First-principles data

Crystal  Space group  System  Method  Remark  Result
W3Hg  Pm-3n, No. 223  at the lattice parameters of Ta3Hg  HISS  -  density of states within about 0.2 eV of the Fermi energy 0.203 states/eV per atom
W2TiSi2C5  R3m, No. 160  -  HSE12s+SOC  -  density of states within about 0.2 eV of the Fermi energy 0.279 states/eV per atom
Hf2CuGa2 (100)  P4/mbm, No. 127  film thickness 9.5 Å  BEEF-vdW  doubtful  density of states within about 0.2 eV of the Fermi energy 0.647 states/eV per atom
Co4Ag3Al  Cm, No. 8  -  LDA  -  density of states within about 0.2 eV of the Fermi energy 1.012 states/eV per atom; near-EF spin polarization -60.79 %; largest local spin magnetic moment μ_spin 1.542 μB
ordered W2.5Mo0.5Al  P-4m2, No. 115  -  r²SCAN  -  density of states within about 0.2 eV of the Fermi energy 0.402 states/eV per atom
PtTi4Al5  P4/m, No. 83  under uniaxial strain of +2.4% in the [001] direction, other dimensions fixed  GGA-PBEsol  -  density of states within about 0.2 eV of the Fermi energy 0.613 states/eV per atom; energy difference ΔE with respect to the unstrained lattice 4.106 meV atom⁻¹; axial stress under uniaxial loading (tensile positive) 3.619 GPa
TaReGe  P-62m, No. 189  at the lattice parameters of TaCrGe  MS-B86bl  -  density of states within about 0.2 eV of the Fermi energy 0.717 states/eV per atom
Rh3Mg2In  P4/mmm  on the lattice of Rh3Zn2In  GGA-PBEsol  -  density of states within about 0.2 eV of the Fermi energy 0.373 states/eV per atom; polycrystalline shear modulus in the Voigt-Reuss-Hill approximation 91.10 GPa; Hill Young's modulus EH 236.5 GPa; stiffness matrix element C11 281.3 GPa; stiffness matrix element C12 150.4 GPa; stiffness matrix element C13 151.1 GPa